Computed values

- NaCoGaF6 (P-31c): r2SCAN+U principal EFG component Vzz at the Na site -0.08 ×10²¹ V/m², (Vxx − Vyy)/Vzz at the Na site 0.00, unsigned quadrupole coupling constant (QCC) of Na 0.202 MHz, highest pure quadrupole resonance frequency of sodium 0.101 MHz, principal EFG component Vzz at the Co site 9.66 ×10²¹ V/m², (Vxx − Vyy)/Vzz at the Co site 0.00
- Ag2ZnO2 (P43212): DFT-r2SCAN principal EFG component Vzz at the O site 2.03 ×10²¹ V/m², (Vxx − Vyy)/Vzz at the O site 0.53, unsigned quadrupole coupling constant (QCC) of O 1.26 MHz, highest pure quadrupole resonance frequency of oxygen 0.359 MHz
- K2AmCl6 (P21/c): r2SCAN+rVV10 principal EFG component Vzz at the K site 0.49 ×10²¹ V/m², (Vxx − Vyy)/Vzz at the K site 0.67, unsigned quadrupole coupling constant (QCC) of K 0.712 MHz, highest pure quadrupole resonance frequency of potassium 0.382 MHz
- C12H16Br2N2Na2O7S2 (C2): r2SCAN+rVV10 principal EFG component Vzz at the Br site 95.7 ×10²¹ V/m², (Vxx − Vyy)/Vzz at the Br site 0.05, unsigned quadrupole coupling constant (QCC) of Br 714 MHz, highest pure quadrupole resonance frequency of bromine 357 MHz
- GdY2Cu3In3 (Amm2): DFT-r2SCAN principal EFG component Vzz at the Gd site -4.74 ×10²¹ V/m², (Vxx − Vyy)/Vzz at the Gd site 0.82, unsigned quadrupole coupling constant (QCC) of Gd 146 MHz, highest pure quadrupole resonance frequency of gadolinium 80.5 MHz, principal EFG component Vzz at the Y site -2.64 ×10²¹ V/m², (Vxx − Vyy)/Vzz at the Y site 0.53
- apatite-type Cd5(PO4)3Cl: DFT-r2SCAN principal EFG component Vzz at the P site 1.05 ×10²¹ V/m², (Vxx − Vyy)/Vzz at the P site 0.27, principal EFG component Vzz at the Cl site -14.1 ×10²¹ V/m², (Vxx − Vyy)/Vzz at the Cl site 0.00, unsigned quadrupole coupling constant (QCC) of Cl 27.9 MHz, highest pure quadrupole resonance frequency of chlorine 14.0 MHz
- BiHfTe (R-3m): r2SCAN+rVV10 principal EFG component Vzz at the Bi site -62.6 ×10²¹ V/m², (Vxx − Vyy)/Vzz at the Bi site 0.00, unsigned quadrupole coupling constant (QCC) of Bi 639 MHz, highest pure quadrupole resonance frequency of bismuth 106 MHz, principal EFG component Vzz at the Hf site -12.0 ×10²¹ V/m², (Vxx − Vyy)/Vzz at the Hf site 0.00
- BaCeCl4 (C2/c): r2SCAN+U principal EFG component Vzz at the Ba site 5.90 ×10²¹ V/m², (Vxx − Vyy)/Vzz at the Ba site 0.34, unsigned quadrupole coupling constant (QCC) of Ba 33.6 MHz, highest pure quadrupole resonance frequency of barium 17.1 MHz
- RbBrF6 (R-3m): DFT-r2SCAN principal EFG component Vzz at the Rb site 1.06 ×10²¹ V/m², (Vxx − Vyy)/Vzz at the Rb site 0.00, unsigned quadrupole coupling constant (QCC) of Rb 3.42 MHz, highest pure quadrupole resonance frequency of rubidium 1.71 MHz, principal EFG component Vzz at the Br site 1.01 ×10²¹ V/m², (Vxx − Vyy)/Vzz at the Br site 0.00
- Ce2Pt2Pb (P4/mbm): DFT-r2SCAN principal EFG component Vzz at the Pb site 7.43 ×10²¹ V/m²
- BaYPt2P2 (P-3m1): DFT-r2SCAN principal EFG component Vzz at the Ba site -11.6 ×10²¹ V/m², (Vxx − Vyy)/Vzz at the Ba site 0.00, unsigned quadrupole coupling constant (QCC) of Ba 66.5 MHz, highest pure quadrupole resonance frequency of barium 33.2 MHz, principal EFG component Vzz at the Y site -0.87 ×10²¹ V/m², (Vxx − Vyy)/Vzz at the Y site 0.00
- Rh2PdSn (P4/mmm): DFT-r2SCAN principal EFG component Vzz at the Sn site -1.24 ×10²¹ V/m², (Vxx − Vyy)/Vzz at the Sn site 0.00
- C16H17ClN2O3 (P-1): r2SCAN+rVV10 principal EFG component Vzz at the Cl site 34.5 ×10²¹ V/m², (Vxx − Vyy)/Vzz at the Cl site 0.11, unsigned quadrupole coupling constant (QCC) of Cl 68.1 MHz, highest pure quadrupole resonance frequency of chlorine 34.1 MHz
- Cu3AuSn (P213): DFT-r2SCAN principal EFG component Vzz at the Cu site -1.30 ×10²¹ V/m², (Vxx − Vyy)/Vzz at the Cu site 0.64, unsigned quadrupole coupling constant (QCC) of Cu 6.89 MHz, highest pure quadrupole resonance frequency of copper 3.67 MHz, principal EFG component Vzz at the Sn site 8.04 ×10²¹ V/m², (Vxx − Vyy)/Vzz at the Sn site 0.00
- Y3Ni (Pnma): DFT-r2SCAN principal EFG component Vzz at the Ni site 7.02 ×10²¹ V/m², (Vxx − Vyy)/Vzz at the Ni site 0.55, unsigned quadrupole coupling constant (QCC) of Ni 27.5 MHz, highest pure quadrupole resonance frequency of nickel 14.4 MHz
- La3TeO6Cl3 (P63/m): DFT-r2SCAN principal EFG component Vzz at the La site -4.28 ×10²¹ V/m², (Vxx − Vyy)/Vzz at the La site 0.44, unsigned quadrupole coupling constant (QCC) of La 21.3 MHz, highest pure quadrupole resonance frequency of lanthanum 4.48 MHz, principal EFG component Vzz at the Te site -7.72 ×10²¹ V/m², (Vxx − Vyy)/Vzz at the Te site 0.00
- Cs2CdSn (Cmcm): DFT-r2SCAN principal EFG component Vzz at the Cs site -4.05 ×10²¹ V/m², (Vxx − Vyy)/Vzz at the Cs site 0.17, unsigned quadrupole coupling constant (QCC) of Cs 0.336 MHz, highest pure quadrupole resonance frequency of cesium 0.072 MHz, principal EFG component Vzz at the Cd site -24.8 ×10²¹ V/m², (Vxx − Vyy)/Vzz at the Cd site 0.31
- Cs2KMg2H7 (I4/mmm): DFT-r2SCAN principal EFG component Vzz at the Cs site 3.66 ×10²¹ V/m², (Vxx − Vyy)/Vzz at the Cs site 0.00, unsigned quadrupole coupling constant (QCC) of Cs 0.304 MHz, highest pure quadrupole resonance frequency of cesium 0.065 MHz, principal EFG component Vzz at the K site -0.065 ×10²¹ V/m², (Vxx − Vyy)/Vzz at the K site 0.00
- BaZn3(CO3)4 (R32): DFT-r2SCAN principal EFG component Vzz at the Ba site -11.9 ×10²¹ V/m², (Vxx − Vyy)/Vzz at the Ba site 0.00, unsigned quadrupole coupling constant (QCC) of Ba 67.9 MHz, highest pure quadrupole resonance frequency of barium 34.0 MHz, principal EFG component Vzz at the Zn site 1.35 ×10²¹ V/m², (Vxx − Vyy)/Vzz at the Zn site 0.26
- Nb4Mn5Al (P4/mmm): DFT-r2SCAN principal EFG component Vzz at the Al site -0.67 ×10²¹ V/m², (Vxx − Vyy)/Vzz at the Al site 0.00, unsigned quadrupole coupling constant (QCC) of Al 2.38 MHz, highest pure quadrupole resonance frequency of aluminum 0.714 MHz
- BaZrSe3 (Pm-3m): r2SCAN+rVV10 principal EFG component Vzz at the Ba site 0.00 ×10²¹ V/m², principal EFG component Vzz at the Zr site 0.00 ×10²¹ V/m², principal EFG component Vzz at the Se site 1.71 ×10²¹ V/m², (Vxx − Vyy)/Vzz at the Se site 0.00
- Rh2CuB (Cmcm): DFT-r2SCAN principal EFG component Vzz at the Rh site -2.75 ×10²¹ V/m², (Vxx − Vyy)/Vzz at the Rh site 0.40, principal EFG component Vzz at the Cu site -0.56 ×10²¹ V/m², (Vxx − Vyy)/Vzz at the Cu site 0.51, unsigned quadrupole coupling constant (QCC) of Cu 2.96 MHz, highest pure quadrupole resonance frequency of copper 1.54 MHz
- Sc4Pd2AuIn (R-3m): DFT-r2SCAN principal EFG component Vzz at the Pd site 0.60 ×10²¹ V/m², (Vxx − Vyy)/Vzz at the Pd site 0.00, unsigned quadrupole coupling constant (QCC) of Pd 9.56 MHz, highest pure quadrupole resonance frequency of palladium 2.87 MHz, principal EFG component Vzz at the In site -3.64 ×10²¹ V/m², (Vxx − Vyy)/Vzz at the In site 0.00
- alpha-AgVO3 (C2/c): DFT-r2SCAN principal EFG component Vzz at the V site -3.24 ×10²¹ V/m², (Vxx − Vyy)/Vzz at the V site 0.25, unsigned quadrupole coupling constant (QCC) of V 4.08 MHz, highest pure quadrupole resonance frequency of vanadium 0.868 MHz